Formula; Space group; Theory; Result
monoclinic KBaB5O9; P21/c; optB88-vdW; unit-cell volume (Z = 4) 788.5 Å³
monoclinic Ba2SrCu6Ga3; C2/m; r²SCAN+SOC; unit cell volume (Z = 2) 525.6 Å³
cubic ScMgRhCu; F-43m; DFT-r2SCAN; volume of the conventional unit cell (Z = 4) 253.9 Å³
monoclinic NiPtCu8; P2/m; SevenNet-l3i5 (machine-learned potential); "volume of the conventional unit cell 121.8 Å³; number of formula units Z 1"